We ran GGA-PBE on TiVCo$_2$Si$_2$ in P2$_1$/m, no. 11 and found that its volume of the conventional unit cell (12 atoms) is 151.0 Å³.
We ran r²SCAN on Ag$_2$GeS$_3$ in Cmc2$_1$, no. 36 and found that its volume of the conventional unit cell (24 atoms) is 536.6 Å³.
When ZnBi in P6$_3$/mmc, no. 194 is calculated with r2SCAN+rVV10, the volume of the conventional unit cell (4 atoms) is 95.88 Å³ and the volume per atom is 23.97 Å³.
We ran r2SCAN+U on EuNpO$_4$ in R$\bar{3}$m, no. 166 and found that its volume of the conventional unit cell (hexagonal axes, 18 atoms) is 236.0 Å³.
When LaSF in P4/nmm is calculated with r2SCAN+rVV10, the volume of the conventional unit cell is 113.2 Å³, the number of formula units Z is 2 and the volume per atom is 18.87 Å³.
When LiSn$_2$P$_2$ in R$\bar{3}$m, no. 166 is calculated with rev-vdW-DF2, the volume of the conventional unit cell (hexagonal axes) is 328.6 Å³ and the number of atoms in the cell is 15.
When Be$_2$Mo$_3$N$_4$ in P$\bar{3}$m1, no. 164 is calculated with GGA-PBE, the volume of the conventional unit cell is 80.10 Å³ and the number of formula units Z is 1.
We ran r²SCAN on LiAgAl$_2$Te$_3$Se in Cm, no. 8 and found that its volume of the conventional unit cell (16 atoms) is 454.9 Å³ and its volume per atom is 28.43 Å³.